Calculated properties

Within PET-OMat-S (machine-learned potential), Bi2 Cu1 Mn1 O6 (C2/m, monoclinic) (remark: not the ground state) is found to have a lowest optical phonon at the zone centre (negative if imaginary) of -52.20 cm⁻¹.
Within PBEsol, Hf1 O3 Sr1 (Cmcm, orthorhombic) (+3% equibiaxial strain in (001), other strain components zero) is found to have a lowest optical phonon at the zone centre (negative if imaginary) of 31.34 cm⁻¹, a mean electronic relative permittivity of 4.385 and a long-wavelength refractive index (mean over directions) of 2.094.
Bi1 Sb1 Se1 Te2 (P2/m, monoclinic) (+1.5% [010] uniaxial strain) was studied in LDA, where its lowest optical phonon at the zone centre (negative if imaginary) equals 45.27 cm⁻¹.
Within PBEsol, Ag2 S1 Se3 Si1 Zn1 (Cm, monoclinic) (under biaxial strain of -1.6% in the (100) plane) is found to have a lowest optical phonon at the zone centre (negative if imaginary) of 36.42 cm⁻¹.
K1 O2 Sb1 (C2/c, monoclinic) was studied in r2SCAN, where its lowest optical phonon at the zone centre (negative if imaginary) equals 67.13 cm⁻¹, its mean lattice thermal conductivity at 300 K equals 1.950 W/(m K) and its mean lattice thermal conductivity at 300 K with a single isotope of each element equals 1.954 W/(m K).
Ga1 S1 (C2/m, monoclinic) was studied in r2SCAN+D3(BJ), where its lowest optical phonon at the zone centre (negative if imaginary) equals 66.35 cm⁻¹.
Within HSE06, Ag1 Mg1 Zn2 (P4/mmm, tetragonal) is found to have a lowest optical phonon at the zone centre (negative if imaginary) of 94.85 cm⁻¹.
Au1 Cd3 Sr2 (Imm2, orthorhombic) was studied in MACE-MPA-0 (machine-learned potential), where its lowest optical phonon at the zone centre (negative if imaginary) equals -28.01 cm⁻¹.
SnO2 (P21) was studied in r2SCAN, where its lowest optical phonon at the zone centre (negative if imaginary) equals -33.30 cm⁻¹.
Cs1 F4 Mg1 Rb1 (I4mm, tetragonal) (constrained to the RbMgTlF4 lattice) was studied in PBEsol, where its lowest optical phonon at the zone centre (negative if imaginary) equals 75.09 cm⁻¹, its mean electronic relative permittivity equals 2.384, its long-wavelength refractive index (mean over directions) equals 1.544 and its birefringence (extraordinary less ordinary index) equals -0.009.
Within PBEsol, As2 In5 N1 P2 (R3m, rhombohedral) is found to have a lowest optical phonon at the zone centre (negative if imaginary) of 31.08 cm⁻¹.
Within HSE06, H6 Na1 Os1 Sc1 (F-43m, cubic) is found to have a lowest optical phonon at the zone centre (negative if imaginary) of 164.2 cm⁻¹.
ordered Sn0.3Si0.7 (I-4m2, tetragonal) (under biaxial strain of -1.5% in the (001) plane) was studied in r2SCAN, where its lowest optical phonon at the zone centre (negative if imaginary) equals 34.94 cm⁻¹.
Li1 Sn1 Zn1 (F-43m, cubic) was studied in PET-OMAD-S (machine-learned potential), where its lowest optical phonon at the zone centre (negative if imaginary) equals 99.38 cm⁻¹.
Ta5 Zn1 (P-62m, hexagonal) was studied in r2SCAN, where its lowest optical phonon at the zone centre (negative if imaginary) equals -65.93 cm⁻¹.
Within r2SCAN+D3(BJ), Nb3 S8 W1 (C2/m, monoclinic) is found to have a lowest optical phonon at the zone centre (negative if imaginary) of 70.85 cm⁻¹.
Within r2SCAN+rVV10, Hf1 Mo1 S4 (C2/c, monoclinic) is found to have a lowest optical phonon at the zone centre (negative if imaginary) of -134.4 cm⁻¹.
Within r2SCAN, Co1 Fe1 In1 Ti1 (F-43m, cubic) is found to have a lowest optical phonon at the zone centre (negative if imaginary) of 232.0 cm⁻¹.
Within PET-OMAD-S (machine-learned potential), Hg1 I3 P1 Zn2 (Pm, monoclinic) is found to have a lowest optical phonon at the zone centre (negative if imaginary) of 27.76 cm⁻¹.
Mo3 Pd1 (Pm-3n, cubic) was studied in PBEsol, where its lowest optical phonon at the zone centre (negative if imaginary) equals 111.3 cm⁻¹.
Mg2 O6 Sb1 Y1 (R-3, rhombohedral) was studied in r2SCAN+D3(BJ), where its lowest optical phonon at the zone centre (negative if imaginary) equals 168.6 cm⁻¹, its mean electronic relative permittivity equals 3.330, its long-wavelength refractive index (mean over directions) equals 1.825 and its birefringence (extraordinary less ordinary index) equals 0.007.
Within PBEsol, Ga1 Mo1 Zn2 (P4/mmm, tetragonal) is found to have a lowest optical phonon at the zone centre (negative if imaginary) of 148.8 cm⁻¹, a resistivity from phonons at 300 K (in the basal plane) of 29.00 μΩ cm, a resistivity from phonons at 300 K (along c) of 47.07 μΩ cm, an electron-phonon coupling constant λ of 0.795 and an electrons' mean free path at 300 K of 6.520 nm.
Within r2SCAN, ordered Mg0.2Cd0.8Te (I-4m2, tetragonal) is found to have a lowest optical phonon at the zone centre (negative if imaginary) of 29.91 cm⁻¹.
Within PBEsol, H6 Os1 Th1 (R-3m, rhombohedral) (under an applied pressure of 4 GPa) is found to have a lowest optical phonon at the zone centre (negative if imaginary) of 82.07 cm⁻¹, a mean electronic relative permittivity of 10.01, a long-wavelength refractive index (mean over directions) of 3.164 and a birefringence (extraordinary less ordinary index) of 0.000.